DFT results

Q: What does RPA+ on HSE06's orbitals give for Mo_i migration in zinc-blende GaP (charge state 0) (remark: If the spin changes on the way, to 4 unpaired electrons, the barrier in r2SCAN could be as low as 1.72 eV; If the spin changes on the way, to 4 unpaired electrons, the barrier in HSE06 could be as low as 1.74 eV; If the spin changes on the way, to 2 unpaired electrons, the barrier in r2SCAN in the smaller cell could be as low as 2.10 eV)?
A: The 3D migration barrier is 2.45 eV.

Task: estimate the RPA+ on HSE06's orbitals result for migration of the Al vacancy in wurtzite AlN (charge state -3) (remark: not checked against measurements).
Answer: hopping barrier ΔEm for the second-shortest site-to-site jump (3.11 Å) 2.13 eV

Task: estimate the RPA+ on r²SCAN's orbitals result for migration of the N_O–Va_O pair in tetragonal SnO (charge state +1) (remark: this method missed its lab check).
Answer: migration energy barrier Em within the (0 0 1) plane 1.11 eV

Task: estimate the DFT (r2SCAN) result for migration of the Mn_Rh–Va_Rh pair in fcc Rh.
Answer: 3D migration barrier 1.79 eV, highest TS energy among impurity hops 0.96 eV, Ea for diffusion 3.60 eV, formation energy of a vacancy 1.81 eV and E_bind of the vacancy-impurity complex (attractive if > 0) 0.00 eV